Simulation summary

| crystal | symmetry | theory | elastic constant C<sub>11</sub> [GPa] | elastic constant C<sub>12</sub> [GPa] | elastic constant C<sub>13</sub> [GPa] | elastic constant C<sub>22</sub> [GPa] | elastic constant C<sub>23</sub> [GPa] | elastic constant C<sub>33</sub> [GPa] |
|---|---|---|---|---|---|---|---|---|
| La<sub>2</sub>Cu<sub>2</sub>O<sub>5</sub> | Pbam | r²SCAN | 174 | 114 | 98.9 | 205 | 78.7 | 269 |